First-principles data

Calculations on Al2PSb (space group R3m) (on the lattice of Ga2PSb) with HSE06 yield a calculated minimum direct energy gap of 1.254 eV.
With rVV10, we obtain for PtO2 (space group P-3m1) (on the lattice of NiO2) (remark: doubtful: it relaxed to a cell whose proportions differ from the given one's by over 8%) a calculated minimum direct energy gap of 1.440 eV.
Calculations on BeZn3Te4 (space group P-43m) (+3% biaxial strain in the (001) plane, other dimensions held) with HSE06 yield a calculated minimum direct energy gap of 2.308 eV.
With evGW@r2SCAN, we obtain for Sn2PtS4Se2 (space group C2/m, #12) (-0.5% (100) biaxial strain) a calculated minimum direct energy gap of 2.232 eV.
With SOGGA, we obtain for ilmenite-type zinc metasilicate (space group R-3, #148) a calculated minimum direct energy gap of 4.089 eV.
Calculations on Sc2O2S (scandium oxysulfide) (space group P-3m1, #164) (+3% (0001) biaxial strain) with r2SCAN yield a calculated minimum direct energy gap of 3.319 eV.
Calculations on pyrite-type cadmium peroxide (-3.6% (110) biaxial strain) with PBEsol yield a calculated minimum direct energy gap of 1.337 eV.
With LDA, we obtain for Rb2AsCl5 (space group I4mm, #107) a calculated minimum direct energy gap of 3.130 eV.
Calculations on Sb2Se2Te (space group R3m, #160) with r2SCANh yield a calculated minimum direct energy gap of 0.741 eV.
Calculations on OsO2F4 (space group P61, #169) with DD-RSH-CAM yield a calculated minimum direct energy gap of 6.067 eV.
With DD-PBE0, we obtain for YRhH6 (space group R-3m, #166) a calculated minimum direct energy gap of 2.732 eV.
With r2SCAN+rVV10, we obtain for SbF3 (antimony trifluoride) (space group Ama2, #40) (P = 2 GPa) a calculated minimum direct energy gap of 5.314 eV.
With PBEsol+D3(BJ), we obtain for GaAl2SbP2 (space group Cm) a calculated minimum direct energy gap of 0.782 eV.
With HSE06, we obtain for AgCd2InSe4 (space group Cm, #8) (with the lattice vectors of AgCd2GaSe4) a calculated minimum direct energy gap of 0.815 eV.
Calculations on GeHBr3 (space group P63, #173) with revM06 yield a calculated minimum direct energy gap of 6.612 eV.
Calculations on YBiO4 (space group I41/amd) (on the lattice of YVO4) with DD-r2SCANH yield a calculated minimum direct energy gap of 3.120 eV.
Calculations on Ba2TlSbO6 (space group I4/m, #87) (P = 8 GPa) with HSE12s+SOC yield a calculated minimum direct energy gap of 2.276 eV.
With evGW0@r2SCAN, we obtain for Mg2Zn3S4Te (space group R3m, #160) a calculated minimum direct energy gap of 1.862 eV.
Calculations on Na2ScBO4 (space group I-4) with optPBE-vdW yield a calculated minimum direct energy gap of 4.228 eV.
Calculations on MgP2O6 (magnesium metaphosphate) (space group P-31m, #162) with r2SCAN+D4 yield a calculated minimum direct energy gap of 7.429 eV.